We ran r²SCAN+rVV10 on GeS (Cmcm) and found that its m_e* along b is 0.096 m0, its m_e* along c is 1.1 m0 and its electron effective mass along the a axis is 2.1 m0.

We ran r²SCAN on YCrNpO6 (P-31c) and found that its in-plane (ab) electron effective mass is 5.6 m0 and its m_e* along c is 15 m0.

We ran r²SCAN+U on CoGa2O4 (Imma) and found that its electron effective mass along the a axis is 0.27 m0, its m_e* along c is 0.28 m0 and its m_e* along b is 0.30 m0.

When MnV(PO4)2 (P21/m) is calculated with r²SCAN+U, the effective mass of electrons normal to the (100) plane is 2.8 m0 and the m_e* along b is 7.9 m0.

We ran r²SCAN+U on NaUO2Br2 (Amm2) and found that its electron effective mass along the a axis is 8.1 m0, its m_e* along b is 8.5 m0 and its m_e* along c is 11 m0.

When La3Te4Br (Pnma) is calculated with r²SCAN+rVV10, the m_e* along b is 0.32 m0, the electron effective mass along the a axis is 0.52 m0 and the m_e* along c is 0.80 m0.

We ran r²SCAN+rVV10 on Hg2(H4TeO6)(H6TeO6)·2H2O (P-1) and found that its electron effective mass along an axis tilted 11 degrees from [101] is 0.50 m0, its electron effective mass at 14° from the normal to the ac plane is 1.5 m0 and its electron effective mass along an axis tilted 17 degrees from [10−1] is 6.4 m0.

When LiTlSrO3 (P21/m) is calculated with r²SCAN, the effective mass of conduction electrons along a direction inclined 12° to the reciprocal lattice vector a* is 0.34 m0, the m_e* along b is 0.36 m0 and the electron effective mass m_e* at 12° from c is 0.44 m0.

We ran r²SCAN+U on Pb8MnSi6O21 (R-3c) and found that its in-plane (ab) electron effective mass is 2.1 m0 and its m_e* along c is 1.8 m0.

We ran r²SCAN+rVV10 on HgCdSe2 (P-4m2) and found that its in-plane (ab) electron effective mass is 0.029 m0 and its m_e* along c is 0.030 m0.

When YZr3F15 (C2/c) is calculated with r²SCAN, the electron effective mass m_e* at 17° from c is 5.5 m0, the effective mass of conduction electrons along a direction inclined 17° to the reciprocal lattice vector a* is 11 m0 and the m_e* along b is 28 m0.

When AgTcO4Br (C2/m) is calculated with r²SCAN, the m_e* along c is 1.3 m0, the m_e* along b is 2.0 m0 and the effective mass of electrons normal to the (100) plane is 27 m0.

We ran r²SCAN+U on NiFePa2O8 (I-4) and found that its in-plane (ab) electron effective mass is 14 m0 and its m_e* along c is 31 m0.

We ran r²SCAN+U on ZrWO4 (I41/amd) and found that its in-plane (ab) electron effective mass is 1.1 m0 and its m_e* along c is 2.3 m0.

We ran r²SCAN+rVV10 on Na2CaIrCl8 (P2/m) and found that its electron effective mass along an axis tilted 7 degrees from [10−1] is 33 m0.

When W3MoSe8 (P-6m2) is calculated with r²SCAN+rVV10, the in-plane (ab) electron effective mass is 0.61 m0 and the m_e* along c is 1.3 m0.